Simulation summary

filled skutterudite SrRu4Sb12 by a learned potential, quasi-harmonic to first order, at constant pressure, on a structure that the potential relaxed and DFT didn't => heat capacity at constant pressure at 300 K by a learned potential 411 J/(mol K)
Na2Pd3Ge5 (Ibam, orthorhombic) by a learned potential, quasi-harmonic to first order, at constant pressure, on a structure that the potential relaxed and DFT didn't => heat capacity at constant pressure at 300 K by a learned potential 244 J/(mol K)
TbNi2Sn2 (P21/m, monoclinic) by a learned potential, quasi-harmonic to first order, at constant pressure, on a structure that the potential relaxed and DFT didn't => heat capacity at constant pressure at 300 K by a learned potential 121.0 J/(mol K)
BaAgP (P63/mmc) by a learned potential, quasi-harmonic to first order, at constant pressure, on a structure that the potential relaxed and DFT didn't => heat capacity at constant pressure at 300 K by a learned potential 73.2 J/(mol K)